Simulation summary

CuIrCa₂N in #123
functional: DFT (r2SCAN)
DOS(EF) (with SOC): 0.36 per eV per atom
spin-orbit-corrected cohesive energy E_coh: 4.36 eV per atom

BiMg₆Sb in #38
functional: r2SCAN+rVV10
DOS(EF) (with SOC): 0.48 per eV per atom

IrMoZr₂ in #123
functional: DFT (r2SCAN)
DOS(EF) (with SOC): 0.68 per eV per atom

Bi₄Ti₃Ca in #69
functional: DFT (r2SCAN)
DOS(EF) (with SOC): 0.41 per eV per atom